BEEF-vdW predicts that CdS4Yb2 thiospinel (remark: in its own antiferromagnetic order) has a total spin moment of 0.00 μB/formula unit.
rMS-RPBEl gives BiGdO2S (Cm, No. 8) (remark: another spin order may be lower) a total spin moment of 7.0 μB/formula unit.